First-principles data

| Compound | Space group | System | Functional | Remark | Result |
|---|---|---|---|---|---|
| cubic pyrochlore Y2Ge2O7 | - | ion: Cu, by: interstitial, directions: 1 | a search for hops corrected in HSE06 (with a learned potential, which alone relaxed some or all structures) | - | HSE06 diffusion barrier for interstitial copper along the most favourable path 1.96 eV |
| langasite-type Ca3Al3NbSi2O14 | - | missing aluminum atom (V_{Al}) | r²SCAN with HSE06 band edges | further charges may be stable | E(+/3+) - E_VBM 1.04 eV; E_CBM - E(+/3+) 4.55 eV; E(2−/+) - E_VBM 2.00 eV; E_CBM - E(2−/+) 3.59 eV; E(3−/2−) - E_VBM 2.14 eV; E_CBM - E(3−/2−) 3.45 eV |
| LaPdO3 | Pnma, #62 | - | r2SCAN | metallic, and in good metals electrons carry most of the heat | Pugh's ductility index (B/G) 5.25; longitudinal wave speed c_L 5.39 km s⁻¹; transverse acoustic velocity 2.10 km s⁻¹; mean acoustic wave velocity 2.38 km s⁻¹; Debye temperature 302 K; κ_L,min 0.97 W/m-K |
| Ba6AsPo2I3 | C2/m, #12 | - | r²SCAN+rVV10 | - | D(E_F) 0.40 per eV per atom |
| Al3PBi2 | P3m1, #156 | - | SevenNet-l3i5 (machine-learned potential) | - | arithmetic mean of the Voigt and Reuss shear moduli 15.10 GPa; Hill-averaged Young's modulus 40.91 GPa; c11 60.26 GPa; c12 34.83 GPa; c13 37.62 GPa; c33 89.78 GPa |
| AgSbO(SeO3)2 | Cmcm, #63 | - | r²SCAN+rVV10 | - | Se 4p orbital occupancy per atom 2.0; mean energy of the filled selenium 4p states measured from the valence band edge -5.95 eV; O 2p orbital occupancy per atom 4.8; mean energy of the filled oxygen 2p states measured from the valence band edge -3.93 eV |
| ordered ZnS0.4Te0.6 | I-4m2, #119 | - | r2SCAN | - | softest optical mode frequency at q = 0 (negative if unstable) 46.17 cm-1; average electronic part of the relative permittivity 7.025; directionally averaged long-wavelength refractive index 2.651 |
| Au8Ag | I4/mmm, #139 | (110) slab, t_film = 18.3 Å | r²SCAN+SOC | - | computed band-gap energy 0.0 eV |
| TiRhCoGa | F-43m, #216 | - | PBEsol | not the ground state | incompressibility 203 GPa |
| Li3Cd2RhO6 | C2/m | - | r2SCAN | - | average net Bader charge per Li atom 0.91 e; average net Bader charge per Cd atom 1.26 e; average net Bader charge per Rh atom 1.76 e; average net Bader charge per O atom -1.16 e |
| Pb4La4Ti7O24 | P1, #1 | - | r²SCANh | - | formation energy -3.1 eV atom⁻¹ |
| SnSe(010) (Cmcm) grown on YF3(010) | - | - | r²SCAN+rVV10 | - | work of separation (WoS) 0.26 J m⁻²; shortest interfacial contact distance 2.96 Å; interfacial dipole -0.01 eV |
| Mg5ZnO6 | P-3m1, #164 | external pressure of 5 GPa | PBEsol | without LO-TO splitting | ω_max(Γ) 698 cm-1 |
| Sr14Ge11N6 | Pmmn, #59 | - | r²SCAN+rVV10 | - | density ρ 4.68 g/cm³; energy relative to competing phases 4 meV per atom; cohesive energy per atom 4.07 eV atom⁻¹; Fermi-level density of states 0.12 per eV per atom |
| Y4PdPtAl2 | Pmm2 | 1 + 1 superlattice | r2SCAN | - | formation energy -0.8 eV atom⁻¹ |
| Nb12Pt3In | Pmmm, #47 | - | r2SCAN | - | D(E_F) 1.17 per eV per atom |